Calculated properties

Crystal & Space group & Functional & Result \\
\hline
Sc2NiIn & Fm-3m & PBEsol & magnetization M 0.0 μB per atom \\
Sr3O(CO4) & I4/mcm & r2SCAN & average Sr Bader charge 1.59 e; average C Bader charge 2.06 e; average O Bader charge -1.37 e \\
PdPt3P2Te6 & C2/m & r2SCAN+D3(BJ)-ATM & near-Fermi-level density of states (DOS, window half-width ≈ 0.4 eV) 0.324 states/eV per atom; E_mix (ref. Pd2PTe3 and Pt2PTe3, both P-3m1) 3.960 meV atom⁻¹ \\
BaSr2Te3 & P-3m1 & r2SCAN+SOC & undoped electrical conductivity over relaxation time along the a axis at 900 K 0.00016 ×10¹⁸ per Ω m s; c-axis electrical conductivity per relaxation time σ/τ of the undoped material at 900 K 0.00015 ×10¹⁸ per Ω m s \\